Computed values

Formula & Space group & Functional & Remark & Result \\
\hline
tetragonal Cu$_{2}$ZnSnSe$_{4}$ & I-42m & MACE-MPA-0 (machine-learned potential) & - & cell volume V (Z = 2) 382.8 Å³ \\
tetragonal In$_{5}$AlP$_{6}$ & P-4m2 & GGA-PBE & - & cell volume V 304.8 Å³; number of atoms in the cell 12; volume per atom 25.40 Å³ \\
Rb3InOS2 & C2/m & r2SCAN+rVV10 & - & cell volume V 822.1 Å³; number of formula units Z 4 \\
tetragonal CdIn$_{2}$SiAs$_{4}$ & I-42m & HSE & - & cell volume V (16 atoms) 419.2 Å³ \\
monoclinic Pd$_{3}$Zn$_{8}$ & C2/m & HISS & - & cell volume V (22 atoms) 311.5 Å³ \\
FePtPdNi & Pmmm & GGA-PBE & - & cell volume V 54.60 Å³; number of formula units Z 1; volume per atom 13.65 Å³ \\
monoclinic GeSi$_{2}$N$_{4}$ & Cc & GFN1-xTB (tight binding) & - & cell volume V 304.4 Å³; number of atoms in the cell 28 \\
tetragonal MnInSi & P4/nmm & r²SCAN & - & cell volume V (6 atoms) 102.8 Å³ \\
Hg3Zn3SeS3Te2 & Cm & r2SCAN+D3(BJ) & - & cell volume V (24 atoms) 617.2 Å³; volume per atom 25.72 Å³ \\
monoclinic HgMnCl$_{6}$ & C2/m & SCAN+rVV10 & - & cell volume V 378.2 Å³; number of atoms in the cell 16; volume per atom 23.64 Å³ \\
cubic KHgF$_{3}$ & Pm-3m & HSE12s & - & cell volume V (Z = 1) 92.04 Å³ \\
tetragonal NaCrAs & P4/nmm & r2SCAN+rVV10 & - & cell volume V 115.7 Å³; number of atoms in the cell 6 \\
Sn4Si3Ge & P3m1 & PET-OMAD-S (machine-learned potential) & - & cell volume V (8 atoms) 217.8 Å³ \\
CaYZrSb3 & Imm2 & r²SCAN & - & cell volume V 344.3 Å³; number of formula units Z 2 \\
cubic SiH$_{4}$ & I-43m & rev-vdW-DF2 & doubtful: two programs disagree under rev-vdW-DF2 & cell volume V 131.8 Å³; number of atoms in the cell 10; volume per atom 13.18 Å³ \\
hexagonal Hg$_{2}$NCl & P6$_{3}$/mmc & r²SCAN & - & cell volume V (16 atoms) 424.4 Å³ \\
orthorhombic Ni$_{6}$Sn$_{2}$BiSb & Pmm2 & MACE-MPA-0 (machine-learned potential) & - & cell volume V 163.2 Å³; number of formula units Z 1; volume per atom 16.32 Å³ \\
cubic NbO & Pm-3m & GGA-PBEsol & - & cell volume V (Z = 3) 73.50 Å³ \\
orthorhombic BaAg$_{2}$Al & Cmcm & MACE-MPA-0 (machine-learned potential) & - & cell volume V (Z = 4) 431.1 Å³ \\
In3SeS3 & I-43m & r²SCAN & - & cell volume V (56 atoms) 1304 Å³ \\
monoclinic BaBiO$_{3}$ & C2/m & HSE & - & cell volume V 328.5 Å³; number of atoms in the cell 20 \\
monoclinic AlGaV$_{2}$Se$_{8}$ & C2 & CHGNet 0.3.0 (machine-learned potential) & - & cell volume V 687.2 Å³; number of formula units Z 2 \\
rhombohedral TlBiS$_{2}$ & R-3m & B3LYP & - & cell volume V (hexagonal axes) 348.5 Å³; number of atoms in the cell 12 \\
Heusler MnCo$_{2}$Sb & Fm-3m & r²SCAN & - & cell volume V 213.1 Å³; number of atoms in the cell 16 \\
NbSSe & R3m & r2SCAN+D3(BJ) & - & cell volume V (hexagonal axes, 18 atoms) 372.6 Å³ \\
rhombohedral RbGeBr$_{3}$ & R3m & r2SCAN+rVV10 & - & cell volume V (hexagonal axes, 15 atoms) 506.1 Å³ \\
MnPtCl6 & Fm-3m & r²SCAN & - & cell volume V 884.8 Å³; number of atoms in the cell 32; volume per atom 27.65 Å³ \\
ScAuCo4 & F-43m & r²SCAN & - & cell volume V 319.7 Å³; number of atoms in the cell 24; volume per atom 13.32 Å³ \\
ZrNbCr2Ge2 & P4mm & r²SCAN & - & cell volume V 93.40 Å³; number of atoms in the cell 6; volume per atom 15.57 Å³ \\
orthorhombic TaNbCoSi$_{2}$ & Imm2 & r²SCAN & - & cell volume V (10 atoms) 139.2 Å³; volume per atom 13.92 Å³ \\
trigonal Sn$_{4}$SeTe$_{7}$ & P3m1 & DFT-LDA & - & cell volume V (12 atoms) 356.6 Å³; volume per atom 29.71 Å³ \\
monoclinic Ge$_{6}$H$_{18}$F$_{2}$N$_{2}$Pd & C2/m & r2SCAN+rVV10 & - & cell volume V (Z = 2) 691.4 Å³ \\